| Formula | Symmetry | Method | Remark | Total magnetic moment per formula unit [μB] |
|---|---|---|---|---|
| Li2Mg3Mn2N4 | Pmm2 | r2SCAN meta-GGA | - | 0.00 |
| Sc4As3 | I-43d | r2SCAN meta-GGA | - | 2.56 |
| CaInFeF6 | P3m1 | r2SCAN meta-GGA | another spin order may be lower | 5.00 |
| TaLaRa2O6 | C2/m | r2SCAN meta-GGA | - | 0.00 |
| NiScO3 | R-3c | TM | another spin order may be lower | 1.0 |
| CuFeF4 | Pbcn | r2SCAN meta-GGA | - | 0.00 |
| NbTiHf2O8 | I-4m2 | DFT (PBE) | another spin order may be lower | 1.00 |
| GaMnIrFe | F-43m | HSE12s | other calculations of this phase find no net moment | 8.62 |
| ReTaO6 | C2/m | r²SCAN+rVV10 | - | 0.00 |
| CuPt | P4/mmm | r2SCAN meta-GGA | - | 0.00 |
| CoMoTiZr | P4mm | DFT (PBEsol) | - | 0.34 |
| Ta2FeGaO8 | Cm | HSE06 hybrid DFT | another spin order may be lower | 5.00 |